At the r2SCAN+rVV10 level, C10H16Li4N2O10 (space group P-1) shows a mean Bader charge (Li) of 0.90 e, a mean Bader charge (C) of 0.89 e, a mean Bader charge (O) of -1.33 e, a mean Bader charge (N) of -1.11 e and a mean Bader charge (H) of 0.19 e.